manganese germanium diarsenide (space group I-42d) | r2SCAN | unit cell volume: 375.8 Å³ | number of atoms in the cell: 16
KO3Br (space group R3m) | PBEsol+D3(BJ) | unit cell volume (hexagonal axes, 15 atoms): 236.5 Å³
Zr2Fe2NiSi4 (space group Cmce) | PBE | volume of the conventional unit cell: 495.0 Å³ | number of atoms in the cell: 36
KNbBr6 (space group I-4) | r2SCAN+rVV10 | volume of the conventional unit cell (16 atoms): 535.7 Å³